Calculations on Mg₃YAsP₂ [C2/m, No. 12] with r2SCAN+rVV10 yield a unit cell volume (28 atoms) of 630.0 Å³.

Calculations on MoAs [P6₃/mmc, No. 194] with r2SCAN yield a unit cell volume (8 atoms) of 129.3 Å³.

With PBEsol, we obtain for Al₃Tl₂In₂As₇ [R3m, No. 160] a unit cell volume (hexagonal axes, Z = 3) of 1110 Å³ and a volume per atom of 26.42 Å³.

Calculations on Ta₂MgSr₃O₉ [P3̄m1, No. 164] with r2SCAN yield a unit cell volume of 192.6 Å³ and a number of formula units Z of 1.

Calculations on ZnSe [P4/nmm, No. 129] with PET-OMat-S+D3(BJ) (machine-learned potential) yield a unit cell volume (4 atoms) of 85.46 Å³.

With MACE-MPA-0 (machine-learned potential), we obtain for Ge₃Sn [P4̄m2, No. 115] a unit cell volume of 104.3 Å³, a number of atoms in the cell of 4 and a volume per atom of 26.06 Å³.

With HSEsol, we obtain for Sr₃AsCl₃ [Pm3̄m, No. 221] a unit cell volume (7 atoms) of 219.0 Å³ and a volume per atom of 31.28 Å³.

With GFN1-xTB (tight binding), we obtain for NiCoSi₄ [P4/mmm, No. 123] a unit cell volume (6 atoms) of 85.02 Å³ and a volume per atom of 14.17 Å³.

With HSE06, we obtain for LaAsTe [Pnma, No. 62] a unit cell volume (12 atoms) of 341.2 Å³.

Calculations on CaSrSi [Pnma, No. 62] with PBEsol yield a unit cell volume (12 atoms) of 351.8 Å³ and a volume per atom of 29.32 Å³.

With LDA, we obtain for rocksalt MgSe [Fm3̄m, No. 225] a unit cell volume (8 atoms) of 161.3 Å³.

With PBE, we obtain for PbCs₂Se₂ [C2/m, No. 12] a unit cell volume (20 atoms) of 840.6 Å³.

Calculations on ZnTe [F4̄3m, No. 216] with PW91 yield a unit cell volume of 234.8 Å³, a number of atoms in the cell of 8 and a volume per atom of 29.35 Å³.

Calculations on 1T-SnSe₂ [P3̄m1, No. 164] with LDA yield a unit cell volume of 73.41 Å³ and a number of formula units Z of 1.

Calculations on PbBa₂F₆ [Immm, No. 71] with MACE-MPA-0 (machine-learned potential) yield a unit cell volume of 358.2 Å³ and a number of atoms in the cell of 18.

Calculations on MgB₂O₃F₂ [P2₁, No. 4] with r2SCAN yield a unit cell volume of 136.6 Å³, a number of atoms in the cell of 16 and a volume per atom of 8.540 Å³.

Calculations on ZnHgCd₂S₄ [P1, No. 1] with r2SCAN yield a unit cell volume of 384.1 Å³ and a number of formula units Z of 2.

Calculations on AuAg₂Cl₄ [Cmmm, No. 65] with r2SCAN+rVV10 yield a unit cell volume of 633.9 Å³ and a number of formula units Z of 4.

With r2SCAN+rVV10, we obtain for Sb4Se3S3 [Pmc21] a unit cell volume (20 atoms) of 518.2 Å³ and a volume per atom of 25.91 Å³.

Calculations on HfCdO₃ [R32, No. 155] with PBE yield a unit cell volume (hexagonal axes) of 405.6 Å³ and a number of formula units Z of 6.

With LDA, we obtain for In₂AgPt₃ [P4/mmm, No. 123] a unit cell volume (Z = 1) of 98.97 Å³ and a volume per atom of 16.50 Å³.

Calculations on Ac₂ZnO₄ [I4/mmm, No. 139] with MACE-MPA-0 (machine-learned potential) yield a unit cell volume of 211.7 Å³, a number of atoms in the cell of 14 and a volume per atom of 15.12 Å³.

With r2SCAN+rVV10, we obtain for Mg3Sn6As8 [P4332] a unit cell volume (Z = 4) of 1871 Å³.

With PBE, we obtain for TeMoO₆ [I4/m, No. 87] a unit cell volume (16 atoms) of 214.9 Å³ and a volume per atom of 13.43 Å³.

Calculations on PdCa₂SrBa [P4/mmm, No. 123] with r2SCAN yield a unit cell volume (Z = 1) of 207.8 Å³.

With PET-OMAD-S (machine-learned potential), we obtain for CuAg₂SiTe₄ [I4̄2m, No. 121] a unit cell volume (Z = 2) of 447.9 Å³.